DFT results

## In4Al2P5Sb in No. 6
PBE+D3(BJ) results
unit cell volume (12 atoms): 301.1 Å³
volume per atom: 25.09 Å³

## HgPbO3 in No. 148
r2SCAN results
unit cell volume (hexagonal axes): 435.4 Å³
number of formula units Z: 6

## ε-FeSi in P213
r2SCAN results
conventional cell volume (8 atoms): 87.84 Å³

## YbIrIn5 in No. 123
r2SCAN results
cell volume (Z = 1): 159.9 Å³

## Cu2HgSiTe2Se2 in C2
r2SCAN+rVV10 results
unit cell volume (Z = 2): 396.8 Å³

## Ga4Sb3N in No. 221
LAK results
cell volume V (Z = 1): 179.0 Å³
volume per atom: 22.37 Å³

## scheelite-type PbWO4 in I41/a
r2SCAN results
conventional cell volume (24 atoms): 361.4 Å³

## CaGa2P2 in R-3m
HSE06+D3 results
unit-cell volume (hexagonal axes, Z = 3): 302.4 Å³